First-principles data

Task: estimate the r²SCAN+D3(BJ) result for TaMoS$_{2}$Se$_{2}$ (P-6m2).
Answer: second-order elastic constant C$_{33}$ 54.61 GPa, second-order elastic constant C$_{44}$ 12.10 GPa and Poisson's ratio (Voigt–Reuss–Hill average) 0.247

Task: estimate the vdW-DF2 result for CuBiOSe (P4/nmm).
Answer: second-order elastic constant C$_{33}$ 79.7 GPa, second-order elastic constant C$_{44}$ 6.0 GPa and second-order elastic constant C$_{66}$ 27.5 GPa

Q: What does vdW-DF2 give for chalcopyrite GaCuSe$_{2}$?
A: The second-order elastic constant C$_{33}$ is 64.9 GPa, the second-order elastic constant C$_{44}$ is 31.7 GPa and the second-order elastic constant C$_{66}$ is 31.8 GPa.

Task: estimate the PBEsol result for Sc$_{2}$N (P6$_{3}$mc).
Answer: second-order elastic constant C$_{33}$ 193.0 GPa, second-order elastic constant C$_{44}$ 28.06 GPa, Poisson's ratio (Voigt–Reuss–Hill average) 0.276, longitudinal sound speed in the polycrystalline material 6.968 km s⁻¹, polycrystalline transverse sound velocity 3.876 km s⁻¹ and elastic Debye temperature θ$_{D}$ 513.7 K

Q: What does vdW-DF-cx give for BeTe (F-43m)?
A: The second-order elastic constant C$_{33}$ is 96.5 GPa, the second-order elastic constant C$_{44}$ is 48.9 GPa and the second-order elastic constant C$_{66}$ is 48.9 GPa.

Q: What does PBEsol give for Al$_{2}$Ni$_{5}$ (R-3m)?
A: The second-order elastic constant C$_{33}$ is 389.9 GPa, the second-order elastic constant C$_{44}$ is 59.84 GPa, the Poisson's ratio (Voigt–Reuss–Hill average) is 0.366, the longitudinal sound speed in the polycrystalline material is 6.018 km s⁻¹, the polycrystalline transverse sound velocity is 2.767 km s⁻¹ and the elastic Debye temperature θ$_{D}$ is 415.9 K.

Task: estimate the r²SCAN+D3(BJ) result for Ti3Se2Te4 (P-3m1).
Answer: second-order elastic constant C$_{33}$ 37.66 GPa, second-order elastic constant C$_{44}$ 16.21 GPa and Poisson's ratio (Voigt–Reuss–Hill average) 0.222

Task: estimate the PBEsol result for AlNiMn (P4/nmm).
Answer: second-order elastic constant C$_{33}$ 250.5 GPa, second-order elastic constant C$_{44}$ 154.8 GPa, Poisson's ratio (Voigt–Reuss–Hill average) 0.283, longitudinal sound speed in the polycrystalline material 7.028 km s⁻¹, polycrystalline transverse sound velocity 3.865 km s⁻¹ and elastic Debye temperature θ$_{D}$ 572.3 K

Task: estimate the PBEsol result for HfSc$_{2}$MgO$_{6}$ (R-3).
Answer: second-order elastic constant C$_{33}$ 143.7 GPa, second-order elastic constant C$_{44}$ 44.09 GPa, Poisson's ratio (Voigt–Reuss–Hill average) 0.254, longitudinal sound speed in the polycrystalline material 6.434 km s⁻¹, polycrystalline transverse sound velocity 3.696 km s⁻¹ and elastic Debye temperature θ$_{D}$ 534.2 K

Task: estimate the optB88-vdW result for KCl.
Answer: second-order elastic constant C$_{33}$ 51.0 GPa, second-order elastic constant C$_{44}$ 6.1 GPa and second-order elastic constant C$_{66}$ 6.1 GPa
As measured, it has a C44 of 6.3 GPa (NaCl type, single crystal, 298 K).

Task: estimate the r²SCAN result for Au$_{2}$PtMg$_{3}$ (P4/mmm).
Answer: second-order elastic constant C$_{33}$ 128.3 GPa, second-order elastic constant C$_{44}$ 66.07 GPa and Poisson's ratio (Voigt–Reuss–Hill average) 0.337

Task: estimate the SG4 result for MoZrN (P4/nmm).
Answer: second-order elastic constant C$_{33}$ 484.7 GPa, second-order elastic constant C$_{44}$ 117.2 GPa, Poisson's ratio (Voigt–Reuss–Hill average) 0.267, longitudinal sound speed in the polycrystalline material 7.371 km s⁻¹, polycrystalline transverse sound velocity 4.158 km s⁻¹ and elastic Debye temperature θ$_{D}$ 583.1 K